First-principles data

At the r²SCAN level, In₉Mg₂Sr₃ (Immm, orthorhombic) shows a hyperbolic spectral bandwidth Δ(ħω) of 0.00 eV and an average interband contribution to Im(ε) in the 800–2500 nm range of 33.
At the r²SCAN level, Sn₄AgRh₃Sr₂ (P4̄m2, tetragonal) shows a hyperbolic spectral bandwidth Δ(ħω) of 0.00 eV and an average interband contribution to Im(ε) in the 800–2500 nm range of 36.
At the r²SCAN level, GaNi₉Si₂ (P4/mmm, tetragonal) shows a hyperbolic spectral bandwidth Δ(ħω) of 0.00 eV and an average interband contribution to Im(ε) in the 800–2500 nm range of 63.
According to r²SCAN, ZnRhLa₃ (C2/m, monoclinic) has a hyperbolic spectral bandwidth Δ(ħω) of 0.00 eV and an average interband contribution to Im(ε) in the 800–2500 nm range of 47.
At the r²SCAN level, InPd₂Mg₈ (C2/m, monoclinic) shows a hyperbolic spectral bandwidth Δ(ħω) of 0.00 eV and an average interband contribution to Im(ε) in the 800–2500 nm range of 64.
According to r²SCAN, LaAg3Au (I4mm) has a hyperbolic spectral bandwidth Δ(ħω) of 0.00 eV and an average interband contribution to Im(ε) in the 800–2500 nm range of 43.
At the r²SCAN level, Al₁₀Ni₂Ca (Cmcm, orthorhombic) shows a hyperbolic spectral bandwidth Δ(ħω) of 0.00 eV and an average interband contribution to Im(ε) in the 800–2500 nm range of 71.
According to r2SCAN+rVV10, Ca4NTe2 (I4/mmm) has a hyperbolic spectral bandwidth Δ(ħω) of 0.02 eV and an average interband contribution to Im(ε) in the 800–2500 nm range of 6.2.
According to r²SCAN, SnGa₂AgBa (Imm2, orthorhombic) has a hyperbolic spectral bandwidth Δ(ħω) of 0.00 eV and an average interband contribution to Im(ε) in the 800–2500 nm range of 30.
According to r²SCAN, Sn₄Pd₄Sr₃ (C2/m, monoclinic) has a hyperbolic spectral bandwidth Δ(ħω) of 0.00 eV and an average interband contribution to Im(ε) in the 800–2500 nm range of 30.
According to r²SCAN, Ir₆ScY₅ (Cmmm, orthorhombic) has a hyperbolic spectral bandwidth Δ(ħω) of 0.00 eV and an average interband contribution to Im(ε) in the 800–2500 nm range of 47.
According to r²SCAN, SnIr₅Sc₆ (Immm, orthorhombic) has a hyperbolic spectral bandwidth Δ(ħω) of 0.00 eV and an average interband contribution to Im(ε) in the 800–2500 nm range of 59.
According to r²SCAN, La5Rh2Au5 (C2/m) has a hyperbolic spectral bandwidth Δ(ħω) of 0.00 eV and an average interband contribution to Im(ε) in the 800–2500 nm range of 36.
At the r²SCAN level, GaCuPdNi (I4̄m2, tetragonal) shows a hyperbolic spectral bandwidth Δ(ħω) of 0.00 eV and an average interband contribution to Im(ε) in the 800–2500 nm range of 18.
At the r²SCAN level, Al₅AuSc₆ (Cmmm, orthorhombic) shows a hyperbolic spectral bandwidth Δ(ħω) of 0.00 eV and an average interband contribution to Im(ε) in the 800–2500 nm range of 28.
According to r²SCAN, La2Au2Sn (Immm) has a hyperbolic spectral bandwidth Δ(ħω) of 0.00 eV and an average interband contribution to Im(ε) in the 800–2500 nm range of 32.
At the r²SCAN level, CaAu3Sb2 (Immm) shows a hyperbolic spectral bandwidth Δ(ħω) of 0.00 eV and an average interband contribution to Im(ε) in the 800–2500 nm range of 36.
At the r²SCAN level, Zn₂Ni (Cmcm, orthorhombic) shows a hyperbolic spectral bandwidth Δ(ħω) of 0.00 eV and an average interband contribution to Im(ε) in the 800–2500 nm range of 32.
At the r²SCAN level, Al₃GaAg₃ (P6₃/m, hexagonal) shows a hyperbolic spectral bandwidth Δ(ħω) of 0.00 eV and an average interband contribution to Im(ε) in the 800–2500 nm range of 88.
According to r²SCAN, Al₄AuAg₃Ca₂ (P4̄m2, tetragonal) has a hyperbolic spectral bandwidth Δ(ħω) of 0.00 eV and an average interband contribution to Im(ε) in the 800–2500 nm range of 37.
According to r²SCAN, Ag3Zn4In (Pmma) has a hyperbolic spectral bandwidth Δ(ħω) of 0.00 eV and an average interband contribution to Im(ε) in the 800–2500 nm range of 34.
At the r2SCAN+rVV10 level, 1T-TaSe₂ shows a hyperbolic spectral bandwidth Δ(ħω) of 0.39 eV and an average interband contribution to Im(ε) in the 800–2500 nm range of 14.
According to r²SCAN, CoNi4Al5 (P4/mmm) has a hyperbolic spectral bandwidth Δ(ħω) of 0.00 eV and an average interband contribution to Im(ε) in the 800–2500 nm range of 13.
According to r2SCAN+rVV10, GaAuBa₂ (R3m, rhombohedral) has a hyperbolic spectral bandwidth Δ(ħω) of 0.00 eV and an average interband contribution to Im(ε) in the 800–2500 nm range of 31.